Simulation summary

vdW-DF-cx run on Mo2WO8 (P-3m1, no. 164) finished: cell volume V = 160.4 Å³, number of formula units Z = 1
DFT (PBEsol) run on AuSr2 (Fm-3m, no. 225) finished: cell volume V = 428.4 Å³, number of formula units Z = 4, volume per atom = 35.70 Å³
r2SCAN+rVV10 run on RbBiZnSe3 (P21/m) finished: cell volume V (Z = 2) = 367.9 Å³, volume per atom = 30.66 Å³
r2SCAN+D3(BJ) run on 1T-HfSe2 (P-3m1) finished: cell volume V (3 atoms) = 75.25 Å³